{"formula": "Ca₃MgV₁₂O₃₂", "sg": "C2/m", "xc": "HSE06", "unit cell volume [Å³]": 1252, "number of formula units Z": 2}